Simulation summary

[r2SCAN meta-GGA] TlLuSi2O7 [#5]: total spin moment per formula unit = 0.00 μB
[HSE06 hybrid DFT] Ti8Sn15TeO48 [Cm]: total spin moment per formula unit = 0.00 μB
[WC] lutetium silver ruthenium oxide LuAg2RuO4 [#12] (remark: another spin order may be lower): total spin moment per formula unit = 0.92 μB
[r2SCAN+U+rVV10] yttrium vanadium iodide YVI5 [#13] (remark: the magnetic order is undecided): total spin moment per formula unit = 3.00 μB
[r2SCAN meta-GGA] Cu-Ta-Al compound Cu2TaAl [#225]: total spin moment per formula unit = 0.00 μB
[r2SCAN meta-GGA] sodium platinum arsenide NaPt4As2 [#38]: total spin moment per formula unit = 0.00 μB
[r2SCAN meta-GGA] yttrium nitride Y5N4 [#166]: total spin moment per formula unit = 0.00 μB
[AM05] orthorhombic MnCoSi [#62]: total spin moment per formula unit = 3.28 μB
[r2SCAN meta-GGA] Au-Be compound Au2Be [#139]: total spin moment per formula unit = 0.00 μB
[r2SCAN meta-GGA] Zr2VNi4As4 [Pm]: total spin moment per formula unit = 1.17 μB
[HSE06+D3] ZrSnO3 [R-3]: total spin moment per formula unit = 0.00 μB
[DFT (PBE)] lanthanum gold silicide LaAuSi [#109]: total spin moment per formula unit = 0.00 μB
[r2SCAN meta-GGA] zirconium vanadium nitride ZrVN2 [#123] (remark: doubtful; another spin order may be lower): total spin moment per formula unit = 2.02 μB
[TM] cesium uranium zirconium telluride CsUZrTe5 [#51] (remark: doubtful; other calculations of this phase find no net moment): total spin moment per formula unit = 1.85 μB
[HSE06+D3] calcium vanadium iodide Ca2VI6 [#162] (remark: another spin order may be lower): total spin moment per formula unit = 3.00 μB
[r2SCAN meta-GGA] LiB [Fd-3m]: total spin moment per formula unit = 0.00 μB
[r2SCAN+U] thallium neptunium chloride TlNp2Cl7 [#12]: total spin moment per formula unit = 8.0 μB
[r2SCAN meta-GGA] LaPt2H2 [P6/mmm]: total spin moment per formula unit = 0.00 μB
[r2SCAN meta-GGA] Y-Mg-In compound Y4MgIn2 [#166]: total spin moment per formula unit = 0.00 μB
[r2SCAN+rVV10] sodium niobium nitride Na2NbN2 [#166]: total spin moment per formula unit = 0.00 μB
[r2SCAN meta-GGA] Lu3BiO6 [Cmc21]: total spin moment per formula unit = 0.00 μB
[HSE06 hybrid DFT] strontium cadmium oxide SrCd3O4 [#221]: total spin moment per formula unit = 0.00 μB
[r2SCAN meta-GGA] TaBr4Cl [#2]: total spin moment per formula unit = 0.00 μB
[r2SCAN meta-GGA] orthorhombic GdInO3: total spin moment per formula unit = 0.00 μB